Computed values

compound, symmetry, case, method, remark, result
Y-Pb compound YPb2, Cmcm, -, r2SCAN, -, total magnetic moment per atom 0.00 μ_B/atom
Ca2GaRhO6 (calcium gallium rhodium oxide), P21/c, -, r2SCAN, -, total magnetic moment per atom 0.20 μ_B/atom
ordered Si0.5Ge0.5O2, I-4, -, r2SCAN, -, elastic constant C33 73.07 GPa; elastic constant C44 24.88 GPa; longitudinal wave speed cL in a polycrystal 4.580 km/s; shear sound speed (polycrystalline) 2.945 km/s; θD from the mean sound velocity 387.6 K
Zr3RuO (zirconium ruthenium oxide), Cmcm, dilute limit of Cu doping, r2SCAN, it replaces Ru; with a chemical potential of -1.31 eV for the replaced atom, solution enthalpy referenced to the pure solute element -0.50 eV